First-principles data

Formula & Symmetry & Method & Remark & Result \\
\hline
calcium nickel oxide Ca4NiO6 & No. 167 & r2SCAN+U & - & highest phonon frequency 617 cm-1; highest longitudinal phonon frequency at gamma 617 cm-1; mean phonon frequency 336 cm-1; Debye temperature of the mean phonon frequency 645 K; widest phonon gap 0 cm-1; zero point energy 62.6 meV/atom \\
Ag3NbTe2Se2 & Cmm2 & r2SCAN+rVV10 & - & highest phonon frequency 291 cm-1; highest longitudinal phonon frequency at gamma 288 cm-1; mean phonon frequency 129 cm-1; Debye temperature of the mean phonon frequency 247 K; widest phonon gap 41 cm-1; zero point energy 24.0 meV/atom \\
barium aluminum oxide Ba3AlO4 & No. 62 & r2SCAN meta-GGA & may be too low, without LO-TO splitting & highest phonon frequency 767 cm-1 \\
cadmium chloride (CdCl2) & No. 166 & r2SCAN+rVV10 & - & highest phonon frequency 245 cm-1; highest longitudinal phonon frequency at gamma 239 cm-1; mean phonon frequency 149 cm-1; Debye temperature of the mean phonon frequency 286 K; widest phonon gap 6 cm-1; zero point energy 27.7 meV/atom \\
BiLaSrBaO6 & No. 7 & r2SCAN meta-GGA & - & highest phonon frequency 601 cm-1; highest longitudinal phonon frequency at gamma 601 cm-1; mean phonon frequency 263 cm-1; Debye temperature of the mean phonon frequency 504 K; widest phonon gap 20 cm-1; zero point energy 48.9 meV/atom \\
calcium gallium oxide Ca2Ga2O5 & No. 46 & r2SCAN meta-GGA & - & highest phonon frequency 757 cm-1; highest longitudinal phonon frequency at gamma 757 cm-1; mean phonon frequency 337 cm-1; Debye temperature of the mean phonon frequency 646 K; widest phonon gap 0 cm-1; zero point energy 62.6 meV/atom \\
RhYTeO6 & No. 163 & r2SCAN meta-GGA & - & highest phonon frequency 720 cm-1; mean phonon frequency 390 cm-1; Debye temperature of the mean phonon frequency 747 K; widest phonon gap 88 cm-1; zero point energy 72.4 meV/atom; isochoric specific heat at 298 K 0.396 J/(g K) \\
RhIn7GeO8 & No. 216 & r2SCAN meta-GGA & - & highest phonon frequency 712 cm-1; mean phonon frequency 279 cm-1; Debye temperature of the mean phonon frequency 535 K; widest phonon gap 159 cm-1; zero point energy 51.9 meV/atom; isochoric specific heat at 298 K 0.320 J/(g K) \\
Ag2HgSnSe2S2 & Fmm2 & r2SCAN+rVV10 & may be too low, without LO-TO splitting & highest phonon frequency 331 cm-1 \\
CuZn2P2O8 & No. 2 & r2SCAN meta-GGA & - & highest phonon frequency 1173 cm-1; highest longitudinal phonon frequency at gamma 1160 cm-1; mean phonon frequency 464 cm-1; Debye temperature of the mean phonon frequency 889 K; widest phonon gap 274 cm-1; zero point energy 86.2 meV/atom \\
copper magnesium tin telluride Cu2MgSnTe4 & No. 121 & r2SCAN+rVV10 & - & highest phonon frequency 281 cm-1; highest longitudinal phonon frequency at gamma 281 cm-1; mean phonon frequency 130 cm-1; Debye temperature of the mean phonon frequency 249 K; widest phonon gap 48 cm-1; zero point energy 24.2 meV/atom \\
calcium gallium iridium oxide CaGaIrO6 & No. 163 & r2SCAN meta-GGA & may be too low, without LO-TO splitting & highest phonon frequency 740 cm-1 \\
CrSbSe4 & No. 12 & r2SCAN+rVV10 & - & highest phonon frequency 285 cm-1; mean phonon frequency 155 cm-1; Debye temperature of the mean phonon frequency 298 K; widest phonon gap 0 cm-1; zero point energy 28.9 meV/atom; isochoric specific heat at 298 K 0.290 J/(g K) \\
Ba6Te5S & No. 12 & r2SCAN+rVV10 & - & highest phonon frequency 175 cm-1; highest longitudinal phonon frequency at gamma 175 cm-1; mean phonon frequency 88 cm-1; Debye temperature of the mean phonon frequency 170 K; widest phonon gap 7 cm-1; zero point energy 16.4 meV/atom \\
1T-SnSeS & - & r2SCAN+rVV10 & - & highest phonon frequency 330 cm-1; highest longitudinal phonon frequency at gamma 329 cm-1; mean phonon frequency 173 cm-1; Debye temperature of the mean phonon frequency 331 K; widest phonon gap 7 cm-1; zero point energy 32.1 meV/atom \\
InSbTe3 & P21/m & r2SCAN+rVV10 & may be too low, without LO-TO splitting & highest phonon frequency 176 cm-1 \\